Calculated properties

PBEsol+DMFT gives cobalt (Co) [R-3m, rhombohedral] a Sommerfeld coefficient of 13.77 mJ/(mol K²). As measured, Co (hex, P63/mmc) has a Sommerfeld coefficient of 4.7 mJ/(mol K²).